Simulation summary

formula, symmetry, system, theory, result
trigonal Zr2CI2, P-3m1, spin-orbit: if heavy, "the Boltzmann equation for a metal (on r2SCAN's electron-phonon coupling, with PBEsol's spin-orbit correction)", "phonon-limited resistivity at 300 K in r2SCAN, with any correction for spin-orbit coupling 49.62 μΩ cm; phonon-limited resistivity at 300 K along the best direction in r2SCAN, with any correction for spin-orbit coupling 33.23 μΩ cm; ratio of the highest to the lowest resistivity by direction in r2SCAN, with any correction for spin-orbit coupling 108.57; mean free path of electrons at 300 K 20.9 nm; Drude lifetime of the electrons at 300 K in r2SCAN, with any correction for spin-orbit coupling 34.3 fs; resistivity at 300 K of a square wire 8 nm wide in r2SCAN, with any correction for spin-orbit coupling 65.5 μΩ cm"
trigonal Ti6ON2, P-31m, spin-orbit: if heavy, "phonons alone in r2SCAN, at 300 K", "phonon-limited resistivity at 300 K in r2SCAN, with any correction for spin-orbit coupling 97.15 μΩ cm; mean free path of electrons at 300 K in r2SCAN, with any correction for spin-orbit coupling 1.8 nm"
monoclinic Th2C2As, C2/m, spin-orbit: if heavy, "the Boltzmann equation for a metal (on r2SCAN's electron-phonon coupling, with PBEsol's spin-orbit correction)", "phonon-limited resistivity at 300 K in r2SCAN, with any correction for spin-orbit coupling 38.34 μΩ cm; phonon-limited resistivity at 300 K along the best direction in r2SCAN, with any correction for spin-orbit coupling 18.67 μΩ cm; ratio of the highest to the lowest resistivity by direction in r2SCAN, with any correction for spin-orbit coupling 13.10; mean free path of electrons at 300 K in r2SCAN, with any correction for spin-orbit coupling 5.7 nm; Drude lifetime of the electrons at 300 K in r2SCAN, with any correction for spin-orbit coupling 9.6 fs; resistivity at 300 K of a square wire 8 nm wide in r2SCAN, with any correction for spin-orbit coupling 26.6 μΩ cm"
monoclinic ordered PtTe0.25Se0.75, Cm, spin-orbit: if heavy, "the Boltzmann equation for a metal (on r2SCAN's electron-phonon coupling, with PBEsol's spin-orbit correction)", "phonon-limited resistivity at 300 K in r2SCAN, with any correction for spin-orbit coupling 27.58 μΩ cm; phonon-limited resistivity at 300 K along the best direction 18.57 μΩ cm; ratio of the highest to the lowest resistivity by direction 3.00; mean free path of electrons at 300 K in r2SCAN, with any correction for spin-orbit coupling 5.5 nm; Drude lifetime of the electrons at 300 K in r2SCAN, with any correction for spin-orbit coupling 9.0 fs; resistivity at 300 K of a square wire 8 nm wide in r2SCAN, with any correction for spin-orbit coupling 28.7 μΩ cm"